We ran r2SCAN on trigonal TiRu3Be8 (space group P3m1, no. 156) and found that its states at the Fermi level is 0.39 per eV per atom.

We ran PBEsol on a neutral As vacancy (site 3 of 3) in In2Al5P4As3 (space group R3m) (42-atom cell, from the pure elements) and found that its formation energy is 1.9 eV.

We ran r²SCAN with HSE06 band edges on Al on Si's site in Rb2Li2SiO4 (space group P-1) and found that its unpaired electrons (charge +1) is 0.00, its unpaired electrons (charge 0) is 1 and its unpaired electrons (charge -1) is 0.00.

We ran r2SCAN on Sr2Pd3GaSn4 (space group P-4m2) and found that its mean Bader basin volume (Sr) is 19.8 Å³, its mean Bader basin volume (Pd) is 24.6 Å³, its mean Bader basin volume (Ga) is 20.9 Å³ and its mean Bader basin volume (Sn) is 25.3 Å³.

We ran HSE06 on TiF3 (space group C2/c) and found that its calculated band gap is 2.7 eV.

We ran r²SCAN shifted to the HSE06 gap on CaCu2Si8O20 (space group P-421c) and found that its refractive index at 589 nm (across c) is 1.83 and its refractive index at 589 nm (along c) is 1.57.

We ran r²SCAN+SOC on orthorhombic Ti2Au2InGa3 (space group Fmmm, no. 69) and found that its volume is 17 Å³/atom.

We ran PBEsol on a neutral Ni vacancy in tetragonal Ru2NiCuAl2 (space group P4mm, no. 99) (periodic cell with 24 atoms) and found that its density of states within about 0.4 eV of the Fermi level is 0.910 states/eV per atom.

We ran r²SCAN+rVV10 on monoclinic K3Tl2PaSe6 (space group C2/m, no. 12) and found that its interband ε2 (3 eV) is 2.9 and its interband ε2 (5 eV) is 9.3.

When Rb3K5Cl8 (space group R-3m) is calculated with r²SCAN+rVV10, the mean Bader charge (Rb) is 0.85 e, the mean Bader charge (K) is 0.85 e and the mean Bader charge (Cl) is -0.85 e.

We ran r2SCAN on hexagonal Lu2TlC (space group P6_3/mmc, no. 194) and found that its unscreened plasma energy of free electrons is 3.49 eV, its least unscreened plasma energy over polarisations is 0.65 eV, its lowest plasmon is 7.48 eV, its plasmonic quality −ε1/ε2 at 633 nm is 0.09, its sunlight absorbed by an opaque piece is 49 % and its daylight through a 10 nm film is 40 %.

We ran r2SCAN on trigonal MgGeTeO6 (space group P-31c, no. 163) and found that its electronic permittivity is 3.47, its ionic permittivity is 6.18, its refractive index is 1.86, its birefringence is 0.192, its reflectance below the gap is 0.091 and its electronic polarisability is 10.5 Å³ per formula unit.

When orthorhombic Cu2SnS2Se (space group Imm2, no. 44) is calculated with PET-MAD-S 1.6 (machine-learned potential), the bulk modulus is 67 GPa.

We ran r2SCAN on L12 MnPd3 (space group Pm-3m, no. 221) and found that its elastic constant (C11) is 203 GPa, its elastic constant (C12) is 141 GPa and its elastic constant (C44) is 84.1 GPa.

When hole transport in tetragonal SrZnCl4 (space group I4_1/a, no. 88) is calculated with HSE06+SOC, the Seebeck coefficient at 600 K (doping 1e+18 per cm³) is 773 μV/K, the Seebeck coefficient at 600 K (doping 1e+19 per cm³) is 574 μV/K, the Seebeck coefficient at 600 K (doping 1e+20 per cm³) is 377 μV/K and the Seebeck coefficient at 600 K (doping 1e+21 per cm³) is 184 μV/K.

We ran r2SCAN on LiSr2(CN2)Br3 (space group Fd-3m) and found that its nearest neighbours (C–N) is 1.22 Å, its nearest neighbours (Sr–N) is 2.57 Å and its nearest neighbours (Li–Br) is 2.79 Å.

We ran PBEsol on monoclinic In4SnO8 (space group C2/m, no. 12) and found that its calculated smallest direct gap is 1.247 eV.

When Si on the Cu site in monoclinic Cu2SiS3 (space group Cc, no. 9) (4a (0, 0.09, 0), allowed μi giving the lowest defect ΔHf) is calculated with r²SCAN with HSE06 band edges (remark: further charges may be stable), the formation energy with Fermi level in mid gap is 3.10 eV.

We ran HSE06+SOC on electrons in the conduction band of orthorhombic Ca2PO3N (space group Pnma, no. 62) and found that its Seebeck coefficient at 900 K (doping 1e+18 per cm³) is -573 μV/K, its Seebeck coefficient at 900 K (doping 1e+19 per cm³) is -376 μV/K, its Seebeck coefficient at 900 K (doping 1e+20 per cm³) is -192 μV/K and its Seebeck coefficient at 900 K (doping 1e+21 per cm³) is -90 μV/K.

We ran r²SCAN+rVV10 on the (001) facet of monoclinic AgMo6Te6 (space group C2/m, no. 12) (half a layer of Ag termination above Te) and found that its work function is 4.5 eV.

We ran r²SCAN+rVV10 on BaYAuTe3 (space group Pnma) and found that its calculated band gap is 0.9 eV.

We ran DD-r²SCANH on monoclinic Se2S (space group P2_1, no. 4) (pressure: 4 GPa) and found that its calculated smallest direct gap is 1.860 eV.

We ran r²SCAN+SOC on electrons in the conduction band of orthorhombic Cu3PS4 (space group Pmn2_1, no. 31) and found that its Seebeck coefficient at 300 K (doping 1e+18 per cm³) is -613 μV/K, its Seebeck coefficient at 300 K (doping 1e+19 per cm³) is -417 μV/K, its Seebeck coefficient at 300 K (doping 1e+20 per cm³) is -232 μV/K and its Seebeck coefficient at 300 K (doping 1e+21 per cm³) is -77 μV/K.

We ran r2SCAN on hexagonal YCo3Zn2 (space group P6/mmm, no. 191) and found that its site moments (Y) is -0.17 μB, its site moments (Co) is 1.68 μB and its site moments (Zn) is -0.03 μB.